DFT results

Formula & Space group & Method & Mean hole effective mass m$_h$* [m0] & Smallest principal effective mass of holes [m0] & Hole effective mass in the heaviest direction [m0] & Density of states effective mass of holes m$_{dh}$ [m0] & Energy separation to the next band at the valence band maximum [eV] & Minimum splitting between the top two valence bands near the VBM [eV] \\
\hline
chalcopyrite CuBSe$_2$ & No. 122 & a calculation of effective masses (r²SCAN on HSE06's structure, without spin-orbit coupling) & 0.62 & 0.47 & 0.73 & 0.60 & 0.31 & 0.26 \\